According to revTPSS, PdNiBr6 (space group R-3) (remark: not the ground state) has a magnetic moment of 1.99 μB/formula unit.
At the r2SCAN+rVV10 level, Cu(C2SO4F3)2·4H2O (space group P-1, triclinic) shows a magnetic moment of 1.00 μB/formula unit.
At the DFT (r2SCAN) level, HfZr (space group P-6m2) shows a magnetic moment of 0.00 μB/formula unit.
At the DFT (r2SCAN) level, TlSrHfTaO6 (space group R3, rhombohedral) shows a magnetic moment of 0.00 μB/formula unit.
At the DFT (PBE) level, La2Au7Sb3 (space group R32) shows a magnetic moment of 0.00 μB/formula unit.
At the DFT (r2SCAN) level, RbAgF3 (space group Pm-3m, cubic) shows a magnetic moment of 0.00 μB/formula unit.
According to r2SCAN+rVV10, Ba5Te2O11 (space group C2/m) has a magnetic moment of 0.00 μB/formula unit.
According to DFT (r2SCAN), Li2TiSiO5 (space group C2/c, monoclinic) has a magnetic moment of 0.00 μB/formula unit.
At the r2SCAN+rVV10 level, CsBr2Cl5 (space group P-1, triclinic) shows a magnetic moment of 0.00 μB/formula unit.
According to DFT (PBEsol), Ru5Co2 (space group R-3m) has a magnetic moment of 3.12 μB/formula unit.
At the DFT (PBEsol) level, Hf2Ti2CrN4 (space group Cm, monoclinic) shows a magnetic moment of 0.30 μB/formula unit.
At the v2-sregTM level, defect chalcopyrite MnGa2Se4 (remark: other calculations of this phase find no net moment) shows a magnetic moment of 5.00 μB/formula unit.